We ran DFT (PBEsol) on V₃CN₂ (Amm2, orthorhombic) and found that its lowest optical phonon frequency at Γ (imaginary shown as negative) is 197.6 cm^-1, its λ_e-ph is 0.290 and its 300 K electron mean free path is 7.933 nm. We ran r2SCAN meta-GGA on BaPtSn₂Si (I4mm, tetragonal) and found that its lowest optical phonon frequency at Γ (imaginary shown as negative) is 86.50 cm^-1. When cubic calcium metasilicate perovskite (Pm-3m, cubic) (+4.5% (110) biaxial strain) is calculated with CHGNet 0.3.0+D3(BJ) (machine-learned potential), the lowest optical phonon frequency at Γ (imaginary shown as negative) is 56.18 cm^-1. We ran BEEF-vdW on Ta₄CN (P-3m1, trigonal) and found that its lowest optical phonon frequency at Γ (imaginary shown as negative) is 70.17 cm^-1.